With PET-OMAD-S (machine-learned potential), we obtain for the Cd-Cu compound CdCu (space group P4mm) a cell volume V of 92.70 Å³, a number of atoms in the cell of 6 and a volume per atom of 15.45 Å³.
With r2SCAN meta-GGA, we obtain for MgNb₃Fe₂Co₂Al₁₆ (space group P4/mmm) a cell volume V (24 atoms) of 352.3 Å³ and a volume per atom of 14.68 Å³.
With MACE-MPA-0 (machine-learned potential), we obtain for HfPdNiAl (space group F-43m) a volume of the unit cell (Z = 4) of 246.8 Å³.
Calculations on the Ti-Rh-Sn compound TiRh₂Sn (space group Fmmm) with r2SCAN+SOC yield a unit-cell volume of 248.2 Å³, a number of atoms in the cell of 16 and a volume per atom of 15.51 Å³.
Calculations on LaAl5 (space group P6/mmm) with r2SCAN meta-GGA yield a volume of the conventional unit cell of 119.9 Å³ and a number of formula units Z of 1.
Calculations on SrAg2P4 (space group I4/mmm) with PET-MAD-S 1.6 (machine-learned potential) yield a unit cell volume of 308.5 Å³ and a number of atoms in the cell of 14.
Calculations on the Zr-Ag-Ni-In compound Zr₂AgNi₃In₂ (space group P4̄m2) with r2SCAN meta-GGA yield a volume of the conventional unit cell (8 atoms) of 131.1 Å³.
With HSE06 hybrid DFT, we obtain for Cs2KSnOF5 (space group I4mm) a volume of the unit cell of 403.9 Å³ and a number of formula units Z of 2.
With r2SCAN meta-GGA, we obtain for the Zr-Rh-Cu compound ZrRhCu₂ (space group I4/mmm) a volume of the conventional unit cell (Z = 2) of 115.5 Å³ and a volume per atom of 14.44 Å³.
Calculations on TlWCl6 (space group Cm) with r2SCAN meta-GGA yield a volume of the unit cell (16 atoms) of 478.9 Å³.
Calculations on Be₂Sn₂P₃As (space group C2) with PET-OMAD-S (machine-learned potential) yield a conventional cell volume of 321.1 Å³ and a number of formula units Z of 2.
Calculations on Ba₂Mn₂Ni₂SbAs₃ (space group C2) with DFT (PBEsol) yield a cell volume of 418.6 Å³ and a number of formula units Z of 2.
With r2SCAN meta-GGA, we obtain for β-scandium a unit cell volume (2 atoms) of 50.30 Å³ and a volume per atom of 25.15 Å³.
Calculations on the W-Ru compound WRu₈ (space group I4/mmm) with HSE12 yield a unit-cell volume of 242.5 Å³ and a number of atoms in the cell of 18.
With revPBE+D3, we obtain for C15 YIr₂ a unit cell volume (24 atoms) of 419.0 Å³.
With r2SCAN+D3(BJ), we obtain for ScBrI₂ (space group Cm) a volume of the unit cell (Z = 2) of 342.3 Å³.
Calculations on the titanium vanadium silicide Ti₂VSi₂ (space group P4/mbm) with r2SCAN meta-GGA yield a volume of the unit cell of 144.6 Å³, a number of atoms in the cell of 10 and a volume per atom of 14.46 Å³.
Calculations on trigonal tellurium with WC yield a cell volume of 95.55 Å³, a number of atoms in the cell of 3 and a volume per atom of 31.85 Å³.
Calculations on Pt2PSb2Cl (space group P21) with DFT (PBEsol) yield a volume of the conventional unit cell of 241.5 Å³, a number of atoms in the cell of 12 and a volume per atom of 20.13 Å³.
Calculations on the tantalum tungsten telluride Ta₃WTe₂ (space group Pmma) with r2SCAN+rVV10 yield a unit cell volume of 253.2 Å³, a number of formula units Z of 2 and a volume per atom of 21.10 Å³.
With SCAN+rVV10, we obtain for the Mg-Ir-Pt-In compound Mg₄IrPtIn₂ (space group P6̄m2) a volume of the unit cell (8 atoms) of 150.2 Å³ and a volume per atom of 18.78 Å³.
Calculations on the hafnium titanium silicide HfTiSi₄ (space group F222) with optB86b-vdW yield a unit-cell volume of 364.4 Å³, a number of formula units Z of 4 and a volume per atom of 15.19 Å³.
With r2SCAN meta-GGA, we obtain for Ag2ZnSiS4 (space group Pc) a unit cell volume (16 atoms) of 332.8 Å³ and a volume per atom of 20.80 Å³.
Calculations on the Au-In compound AuIn₂ (space group I4/mcm) with r2SCAN meta-GGA yield a volume of the unit cell (12 atoms) of 267.5 Å³ and a volume per atom of 22.29 Å³.